Calculated properties

[SOGGA] Hf2GaC (P63/mmc): ΔEf = -0.83 eV atom⁻¹
[r²SCAN with HSE06 band edges] olivine-type calcium thiosilicate, Cl replacing S, crystallographic site 8d, x/a = 0.17, y/b = 0.54, z/c = 0.27: E_ZPL (hole capture, initial charge 0) = 2.68 eV, Franck–Condon shift for hole capture at charge 0 = 1.34 eV, average vibrational quantum for hole capture by a center of charge 0 = 29 meV, lower bound on the electron–phonon coupling strength (Huang–Rhys S) for hole capture at defect charge 0 = 45.8, classical barrier for nonradiative hole capture in charge state 0 = 0.34 eV, emission peak energy for radiative hole capture in charge state 0 = 1.34 eV
[r2SCAN] Pd3Au8 (C2/m): 46 component of the elastic stiffness tensor in Voigt notation = -1.8 GPa
[r²SCAN+rVV10] Ba3CeTh2As6 (C2/m): E_above_hull = 10 meV/atom, cohesive energy = 5.06 eV atom⁻¹, calculated density = 6.47 g/cm3, DFT+SOC formation energy = -1.557 eV atom⁻¹
[r²SCAN+rVV10] lithium tetraiodoindate (P21/c), (110) surface: surface energy = 0.14 J/m^2
[r2SCAN] KPH2S4 (I222): ΔEf = -0.50 eV atom⁻¹
[r²SCAN+D3(BJ)] TiVI6 (P-31m) (remark: not the ground state): frequency of the lowest Γ-point optical mode (negative values denote imaginary frequencies) = -88.48 cm⁻¹
[r2SCAN] Sr3IrO5 (Pnnm): maximum atomic magnetic moment μ_max = 0.30 μ_B, magnetization = 0.00 T, ferromagnetic stabilization energy relative to the lowest competing magnetic order = -15.8 meV per magnetic atom